r2SCAN+rVV10 gives Na$_{2}$KP [No. 59] a 3p orbital population per K atom (occupied states) of 6.0, a potassium 3p band centre (filled states only, valence band top at zero) of -14.50 eV, a 3p orbital population per P atom (occupied states) of 4.7 and a phosphorus 3p band centre (filled states only, valence band top at zero) of -0.64 eV.

DFT (r2SCAN) predicts that orthorhombic Gd$_{2}$Si$_{2}$O$_{7}$ [No. 62] has a phonon free energy F$_{ph}$(50 K) of 81 meV per atom, a phonon free energy F$_{ph}$(100 K) of 80 meV per atom, a phonon free energy F$_{ph}$(200 K) of 71 meV per atom, a phonon free energy F$_{ph}$(298 K) of 55 meV per atom, a phonon free energy F$_{ph}$(600 K) of -25 meV per atom and a phonon free energy F$_{ph}$(1000 K) of -185 meV per atom.

DFT (r2SCAN) gives La3Ni7B2 [R-3m] a volume per atom of 14.1 Å³/atom.

optB88-vdW gives AuPd$_{4}$La [No. 65] an electronic DOS in a window of about ±0.2 eV centered on the Fermi energy of 0.486 states/eV per atom.

r2SCAN+rVV10 gives C$_{32}$H$_{30}$N$_{10}$O$_{4}$S$_{2}$ [No. 2] an electron effective mass along a direction 2° from [110] of 2.2 m0.

r2SCAN+U gives TlHg2UCl6 [Fm-3m] a splitting between the top valence band and the next same-spin band of 0.00 eV.

DFT (r2SCAN) gives La3Au2Zn2Ge4 [Immm] an imaginary part of the dielectric constant due to interband transitions at 3 eV of 16 and an imaginary part of the dielectric constant due to interband transitions at 5 eV of 8.6.

DFT (r2SCAN) predicts that Al$_{3}$CuCa$_{2}$ [No. 194] has a bulk modulus K of 64 GPa.